DFT-r2SCAN gives Ta2NbGe6 (C222) a unit cell volume (18 atoms) of 289.2 Å³.
PET-OMAD-S (machine-learned potential) predicts that CaHgO2 (R-3m) has a unit cell volume (hexagonal axes) of 203.6 Å³ and a number of formula units Z of 3.
PBE+D3(BJ) predicts that Ca6SiGeO2 (Imm2) has a volume of the conventional unit cell (20 atoms) of 416.2 Å³.
rVV10 gives KPb2C2O6F (P6_3/mmc) a cell volume V of 345.1 Å³ and a number of formula units Z of 2.